Simulation summary

According to PET-OMat-S (machine-learned potential), Yb4SiSe3 [I4/mmm, No. 139] has a conventional cell volume of 365.6 Å³ and a number of atoms in the cell of 16.
At the r2SCAN+rVV10 level, Ge2TeSeS2 [P1, No. 1] shows a unit-cell volume of 164.1 Å³ and a number of formula units Z of 1.
At the RPBE level, SbF3 [Ama2] shows a unit cell volume (Z = 4) of 364.5 Å³.
According to DFT (PBEsol), Ir3InAl2 [P4/mmm] has a cell volume (6 atoms) of 86.73 Å³.
According to rVV10, VCl3 [C2/m, No. 12] has a unit cell volume of 359.2 Å³ and a number of formula units Z of 4.
At the DFT (PBEsol) level, Ti2ZrHfO8 [Pmm2, No. 25] shows a cell volume V of 124.1 Å³ and a number of formula units Z of 1.
According to DFT (r2SCAN), ZnCsCl3 [Pm-3m, No. 221] has a volume of the unit cell of 125.8 Å³ and a number of atoms in the cell of 5.
At the DFT (r2SCAN) level, PbGe7 [R3, No. 146] shows a volume of the conventional unit cell (hexagonal axes) of 551.2 Å³, a number of atoms in the cell of 24 and a volume per atom of 22.97 Å³.
At the DFT (PBEsol) level, Ga4PSb3 [Cm, No. 8] shows a unit cell volume of 421.9 Å³ and a number of atoms in the cell of 16.
At the rVV10 level, AuInB2C2 [P-3m1, No. 164] shows a unit cell volume of 77.60 Å³, a number of atoms in the cell of 6 and a volume per atom of 12.93 Å³.
At the DFT (r2SCAN) level, VSrHO2 [P4/mmm, No. 123] shows a unit cell volume (5 atoms) of 56.50 Å³.
At the r2SCAN+D3(BJ) level, BaZrO3 [R-3c] shows a volume of the conventional unit cell (hexagonal axes) of 442.4 Å³ and a number of formula units Z of 6.
According to r2SCAN+rVV10, SiH2ClF [Cmc21] has a cell volume of 318.0 Å³ and a number of formula units Z of 4.
At the r2SCAN+U level, Nd4V5Si4O22 [P-1] shows a cell volume of 407.4 Å³ and a number of atoms in the cell of 35.
According to DFT (PBE), MgZnSe2 [R3m] has a cell volume V (hexagonal axes) of 302.8 Å³ and a number of formula units Z of 3.
At the DFT (PBEsol) level, Na2SrSe2 [P-3m1, No. 164] shows a unit cell volume (5 atoms) of 135.9 Å³.
According to DFT (r2SCAN), lithium niobate-type ZnGeO3 has a conventional cell volume (hexagonal axes) of 285.8 Å³ and a number of atoms in the cell of 30.
According to DFT (PBE), Ga2AlSb3 [I-4m2] has a conventional cell volume of 360.2 Å³ and a number of atoms in the cell of 12.
According to Tersoff (force field), Si3Ge4 [C2/m, No. 12] has a unit-cell volume (28 atoms) of 600.9 Å³ and a volume per atom of 21.46 Å³.
According to BEEF-vdW, AlB2-type YB2 has a cell volume V (3 atoms) of 36.18 Å³.
At the DFT (PBEsol) level, MoCaO4 [P2/c, No. 13] (remark: doubtful: it relaxed to a cell whose proportions differ from the given one's by over 8%) shows a unit-cell volume of 151.0 Å³, a number of formula units Z of 2 and a volume per atom of 12.58 Å³.
At the DFT (r2SCAN) level, MoW2Nb [Immm, No. 71] shows a unit cell volume of 130.2 Å³, a number of atoms in the cell of 8 and a volume per atom of 16.27 Å³.
According to rev-vdW-DF2, InS [C2/m, No. 12] has a conventional cell volume (Z = 12) of 606.2 Å³ and a volume per atom of 25.26 Å³.
At the r2SCAN+rVV10 level, AlGa2Se2S2 [P6_3/mmc, No. 194] shows a cell volume V of 618.5 Å³, a number of formula units Z of 4 and a volume per atom of 22.09 Å³.